First-principles data

Crystal, Space group, System, Functional, Average transverse strain [%]
Hf4SnS7Se3, P3m1, +2.4% uniaxial strain along [11-20], HSE06+D3, -0.446